Simulation summary

Task: estimate the GGA-PBE result for CsIr2O6 (Fd-3m).
Answer: magnetic moment 0.87 μB per formula unit

Task: estimate the r2SCAN+rVV10 result for defect chalcopyrite CdAl₂S₄ (I4̄).
Answer: magnetic moment 0.00 μB per formula unit

Q: What does SCAN give for V₃MoO₆ (R3) (remark: other calculations of this phase find no net moment)?
A: The magnetic moment is 6.10 μB per formula unit.

Task: estimate the r2SCAN+D3(BJ)-ATM result for YTiBr₂Cl₄ (P1) (remark: another spin order may be lower).
Answer: magnetic moment 1.00 μB per formula unit